Calculated properties

## rocksalt indium arsenide
DFT-r2SCAN results
unit cell volume: 183.7 Å³
number of atoms in the cell: 8

## HgZnBiI [P3m1]
DFT (LDA) results
unit cell volume: 132.6 Å³
number of atoms in the cell: 4

## NbAuMg [P6_3/mmc, no. 194]
SCAN results
volume of the unit cell: 102.8 Å³
number of formula units Z: 2
volume per atom: 17.13 Å³

## Zr2GeSiO8 [P3, no. 143]
rigid-ion Morse (force field) results
unit cell volume: 304.7 Å³
number of formula units Z: 1

## NbSiC2 [P6_3mc, no. 186]
DFT-r2SCAN results
volume of the unit cell: 98.63 Å³
number of formula units Z: 2

## defect chalcopyrite mercury thiogallate
DFT-r2SCAN results
volume of the unit cell: 320.3 Å³
number of formula units Z: 2

## CaCo2As2 [I4/mmm, no. 139]
r2SCAN+rVV10 results
volume of the conventional unit cell (Z = 2): 159.9 Å³
volume per atom: 15.99 Å³

## Pb3ZrO5 [P2_1/m, no. 11]
r2SCAN+rVV10 results
unit-cell volume: 629.3 Å³
number of formula units Z: 4
volume per atom: 17.48 Å³

## Ba2In2Se5 [Pbca]
BLYP results
unit cell volume: 2516 Å³
number of formula units Z: 8
volume per atom: 34.94 Å³

## SnGe5Si4 [P1]
DFT-HSE06 results
volume of the conventional unit cell: 226.3 Å³
number of atoms in the cell: 10
volume per atom: 22.63 Å³

## Ba2MnSi3 [Fmmm]
SevenNet-0 (machine-learned potential) results
unit cell volume: 1253 Å³
number of formula units Z: 8
volume per atom: 26.11 Å³

## LaSeS [Cm, no. 8]
DFT-PBEsol results
volume of the conventional unit cell (Z = 4): 322.4 Å³

## Al3In2NAs4 [Imm2, no. 44]
SCAN+rVV10 results
unit cell volume (20 atoms): 432.3 Å³

## Ru2CuNiAl4 [P4mm, no. 99]
mBEEF results
cell volume V: 101.6 Å³
number of atoms in the cell: 8

## hexagonal potassium antimonide
PET-OMAD-S+D3(BJ) (machine-learned potential) results
cell volume: 307.0 Å³
number of atoms in the cell: 8
volume per atom: 38.38 Å³

## Sr2Ir [Fm-3m]
r2SCAN+D3(BJ)-ATM results
volume of the unit cell (Z = 4): 369.2 Å³

## BaPbSn2S6 [P4/mmm, no. 123]
SevenNet-l3i5 (machine-learned potential) results
volume of the unit cell (Z = 1): 258.0 Å³

## BaAg2SnS4 [I222, no. 23]
CHGNet 0.3.0 (machine-learned potential) results
volume of the conventional unit cell: 414.4 Å³
number of formula units Z: 2

## Cd2SnSe2S2 [P1]
DFT-r2SCAN results
unit cell volume: 191.9 Å³
number of atoms in the cell: 7

## MnNiGe [P6_3/mmc, no. 194]
DFT-r2SCAN results
remark: doubtful
cell volume V (6 atoms): 78.57 Å³

## LaRhPdSbAs [P4/nmm, no. 129]
MACE-MPA-0 (machine-learned potential) results
unit cell volume: 209.5 Å³
number of formula units Z: 2

## Heusler Ru2HfSn [Fm-3m, no. 225]
DFT-r2SCAN results
unit cell volume (Z = 4): 262.6 Å³

## Ge2(CN2)3 [R-3c, no. 167]
DFT-HSE06 results
unit cell volume (hexagonal axes): 1525 Å³
number of formula units Z: 6

## orthorhombic dysprosium aluminate
SCAN results
unit-cell volume: 201.2 Å³
number of formula units Z: 4

## Cu2ZnAl [Pmm2, no. 25]
DFT-r2SCAN results
conventional cell volume (Z = 1): 51.40 Å³

## C8H18N2NiP2S2 [P2_1/c, no. 14]
r2SCAN+rVV10 results
cell volume (66 atoms): 689.0 Å³
volume per atom: 10.44 Å³

## ScZr2Ge6 [P6/mmm, no. 191]
DFT-PBEsol results
volume of the unit cell (9 atoms): 167.6 Å³
volume per atom: 18.63 Å³

## RbTlSe2 [R-3m, no. 166]
r2SCAN+rVV10 results
unit cell volume (hexagonal axes): 359.6 Å³
number of atoms in the cell: 12

## ditungsten boride [I4/mcm, no. 140]
PET-OMat-S (machine-learned potential) results
unit cell volume (Z = 4): 149.2 Å³

## rubidium pentafluoroantimonate [Cmcm, no. 63]
DFT (LDA) results
volume of the conventional unit cell (Z = 4): 552.7 Å³

## SnSeTe [P-6m2, no. 187]
rev-vdW-DF2 results
volume of the conventional unit cell (6 atoms): 169.1 Å³

## Sn2Si3CGe4 [R3m]
DFT-PBE results
unit cell volume (hexagonal axes): 679.7 Å³
number of atoms in the cell: 30